Calculated properties

crystal  symmetry  case  method  remark  result
ordered Al0.75In0.25P  P-43m, cubic  (001) in-plane biaxial strain of +1%  PBEsol  -  ρ 3.049 g cm⁻³; mean nearest-neighbour (NN) spacing 2.402 Å; minimum first-shell distance around Al 2.385 Å; longest center-to-vertex distance in the Al coordination polyhedron 2.386 Å; out-of-plane strain normal to (001) -1.070 %
NaIO3·H2O  P1, triclinic  -  r2SCAN+rVV10  -  volume 12.0 Å^3/atom
KInGeTe4  I-4, tetragonal  -  r2SCAN+rVV10  -  modulus of elasticity in shear 9 GPa; E 23 GPa
VNbCP  R3m  -  PBEsol  -  bulk modulus B0 227 GPa
NaGaTi2O6  Amm2, orthorhombic  compare: mixture  PBE against the same mixture  -  formation energy from competing phases (GGA-PBE) 39 meV/atom
Ca2Ni2GaC  Immm, orthorhombic  -  phonons alone in r2SCAN, at 300 K  -  electron mean free path λ at 300 K (r2SCAN) 15.3 nm
NaCl-type HfC  -  -3% strain applied along the [001] axis  PET-OMAD-S (machine-learned potential)  -  volume 12.0 Å^3/atom
γ-LiFeO2  -  -  r2SCAN  -  calculated minimum direct band gap 1.60 eV
LiSnN  R3m, rhombohedral  -  r2SCAN  -  volume 15.4 Å^3/atom
CuGaSi  F-43m, cubic  at the lattice parameters of AgGaSi  PBE  doubtful  wavenumber of the lowest-lying optical phonon at the Brillouin zone centre (negative if imaginary) 43.26 cm^-1
CoNbO4  C2/m, monoclinic  (100)-oriented surface, slab thickness = 11.5 Å  PBEsol+U  doubtful: it includes the strain energy of another functional's geometry  surface energy γ 1.55 J/m2
Ba3Zr2Os2O12  P-4m2  -  r2SCAN  -  maximum on-site magnetic moment 1.25 Bohr magnetons; spontaneous magnetization 0.00 T; magnetic energy difference ΔE = E_other − EFM (lowest-energy other order) -120 meV per magnetic atom
HfSiC2  R3m  +2% uniaxial strain along [0001]  PBE+SOC  -  hole effective mass mh* harmonically averaged over directions 1.052 m0
Ca2IrB  P-3m1, trigonal  -  r2SCAN  -  heat of formation -0.49 eV per atom
2H-BaNiO3  P63/mmc, hexagonal  -  PBE  -  ρ 5.95 g cm⁻³; energy above the lowest-energy combination of other phases -102 meV/atom; cohesion energy 4.89 eV per atom
KNaO  P4/nmm, tetragonal  -  r2SCAN+rVV10  -  ρ 2.72 g cm⁻³; energy above the lowest-energy combination of other phases -5 meV/atom; cohesion energy 2.94 eV per atom